First-principles data

Within r2SCAN+rVV10, Li2ZnSnTe4 (I-42m) is found to have a magnetic moment of 0.00 μB per formula unit. Within r2SCAN, Ca2La4Ni3N6 (I4/mmm) is found to have a magnetic moment of 0.00 μB/formula unit. Within r2SCAN, Nb3 S2 Te4 (C2/m, #12) is found to have a magnetic moment of 0.00 μB/formula unit. Within PBE, NiO (Fm-3m) (remark: not the ground state) is found to have a net moment per formula unit of 1.76 μB. Na5Li2Mo3O10 (C2/m) was studied in r2SCAN (remark: the magnetic order is undecided), where its total spin moment per formula unit equals 0.00 μB. LaCoNi (Imma) was studied in r2SCAN, where its net magnetic moment equals 0.00 μB per formula unit. Within HSE06, Sn1 Ti2 V1 (P42/mmc, #131) is found to have a magnetic moment per formula unit of 0.00 μB. Ag3 Br4 Li1 (Pm-3m, #221) was studied in r2SCAN+rVV10, where its total magnetic moment equals 0.00 μB/formula unit. Within r2SCAN+rVV10, KAg2SbS4 (I-42m) is found to have a magnetic moment of 0.00 μB/formula unit. Ga1 N2 O1 P1 (Cc, #9) was studied in HSE06, where its total spin moment equals 0.00 μB/formula unit. Within r2SCAN+U, F8 Mn3 (P-1, #2) is found to have a magnetic moment of 13.00 μB/formula unit. Be1 N4 P2 (P21/m, #11) was studied in PBE, where its total magnetic moment equals 0.00 μB per formula unit. Within r2SCAN+D4, Mo2 Se6 W1 (Cmcm, #63) is found to have a magnetic moment of 0.00 μB/formula unit. Cu5 O8 (F-43m, #216) was studied in PBEsol (remark: another spin order may be lower), where its net magnetic moment equals 4.68 μB per formula unit. Ce1 Cl18 Nb6 (R-3, #148) was studied in r2SCAN+U, where its magnetic moment equals 0.00 μB per formula unit. Ca1 Cr1 O3 (Pm-3m, #221) was studied in PBEsol+SOC (remark: not the ground state), where its magnetic moment per formula unit equals 1.82 μB.